Calculated properties

With r2SCAN, we obtain for CaY<sub>4</sub>Si<sub>3</sub>O<sub>13</sub> in #173 an upper limit of the energy barrier to polarisation reversal of 127 meV atom⁻¹, an upper limit on the depth of the polar energy well of 122 meV atom⁻¹ and an energy of the nonpolar reference structure relative to the polar phase of 122 meV atom⁻¹. Calculations on Co5RhIr4 in P-1 with r2SCAN yield an average Bader volume per Co atom of 9.6 Å^3, an average Bader volume per Rh atom of 14.3 Å^3 and an average Bader volume per Ir atom of 16.0 Å^3. Calculations on Ag7In4Ga in C2/m with r2SCAN yield a hyperbolic bandwidth of 0.00 eV and an interband ε<sub>2</sub> averaged over 800–2500 nm of 61. Calculations on Ca4RhAg in P4/mmm with r2SCAN yield an interband ε<sub>2</sub> averaged over 800–2500 nm of 31. With LDA+U, we obtain for EuMoCoP2 in I-4m2 (on the lattice of EuFeCoP2) a magnetic moment of 1.42 μB per atom. With r²SCAN with HSE06 band edges, we obtain for a HfRh/AlGaAs<sub>2</sub>(001) Schottky junction (remark: this method failed its lab check) a Schottky barrier Φ<sub>n</sub> of 0.82 eV and a Schottky barrier Φ<sub>p</sub> of 0.92 eV. Calculations on tetragonal TiAl<sub>3</sub>(101)/orthorhombic GeS(100) with r²SCAN+rVV10 (remark: this method failed a lab check: work of separation) yield a work of separation per unit area of 1.80 J/m². Calculations on Ca<sub>3</sub>Co<sub>4</sub>P<sub>4</sub> in #217 with r2SCAN yield a magnetic moment of 0.18 μB per atom. Calculations on Cu<sub>3</sub>AlO<sub>6</sub> in #12 with r²SCAN+U yield a V/N of 9.7 Å^3/atom. With r2SCAN, we obtain for BaNbF6 in P-1 a magnitude of the Nb quadrupole coupling constant of 78.3 MHz and a Nb NQR frequency ν<sub>NQR</sub> (highest line) of 12.7 MHz. With r2SCAN, we obtain for Rh<sub>2</sub>AuSn<sub>4</sub> in #166 a V/N of 21.0 Å^3/atom. With r2SCAN, we obtain for YHf<sub>2</sub>F<sub>11</sub> in #72 (at a temperature of 300 K) a frequency at 50% cumulative lattice thermal conductivity for 100 nm grains of 73 cm^-1 and a frequency at 90% cumulative lattice thermal conductivity for 100 nm grains of 257 cm^-1.